Computed values

Task: estimate the DFT-r2SCAN result for AgCu2AsS4 (Pmn2_1).
Answer: unit cell volume (16 atoms) 311.6 Å³

Task: estimate the MACE-MPA-0 (machine-learned potential) result for Ag6Al5GaO12 (P-31m).
Answer: conventional cell volume 280.3 Å³ and number of atoms in the cell 24

Task: estimate the DFT-r2SCAN result for LaAu2InO4 (P2_12_12_1).
Answer: cell volume V (Z = 8) 1052 Å³

Q: What does DFT (LDA) give for Pt5RuGe2Si (Amm2)?
A: The volume of the unit cell is 265.3 Å³ and the number of formula units Z is 2.

Q: What does DFT-PBEsol give for GeIrF6 (R-3)?
A: The unit cell volume (hexagonal axes, Z = 3) is 322.0 Å³ and the volume per atom is 13.41 Å³.

Task: estimate the r2SCAN+rVV10 result for HgNbSe3 (P2_1).
Answer: unit cell volume 522.4 Å³ and number of atoms in the cell 20

Task: estimate the DFT-r2SCAN result for La3MgH4 (P4/mmm).
Answer: volume of the unit cell (Z = 1) 157.3 Å³

Task: estimate the DFT-r2SCAN result for TlGeI3 (R3m).
Answer: unit cell volume (hexagonal axes, Z = 3) 654.6 Å³

Task: estimate the vdW-DF-C09 result for Sn4CdS5 (I-4m2) (remark: doubtful: it relaxed to a cell whose proportions differ from the given one's by over 8%).
Answer: unit-cell volume (Z = 2) 581.9 Å³

Q: What does DFT-PBE give for CaSn2F6 (P-1)?
A: The conventional cell volume (18 atoms) is 328.9 Å³.

Q: What does DFT-PBE give for Rb2S3 (Cmc2_1)?
A: The unit cell volume (20 atoms) is 642.3 Å³.

Q: What does DFT-r2SCAN give for AgBiCuF6 (C2/c)?
A: The unit cell volume is 546.5 Å³, the number of formula units Z is 4 and the volume per atom is 15.18 Å³.

Task: estimate the DFT (LDA) result for HfZr2C3 (P-3m1).
Answer: unit-cell volume (6 atoms) 73.92 Å³

Task: estimate the PET-OMAD-S (machine-learned potential) result for Ag2ZnSiSSe3 (Cm).
Answer: unit-cell volume (32 atoms) 725.7 Å³

Task: estimate the DFT-PBEsol result for TiAu4Zn3 (Cmmm).
Answer: volume of the unit cell 250.2 Å³ and number of formula units Z 2

Task: estimate the SevenNet-0+D3(BJ) (machine-learned potential) result for BaPbHf2O6 (Imm2).
Answer: unit cell volume 289.4 Å³ and number of formula units Z 2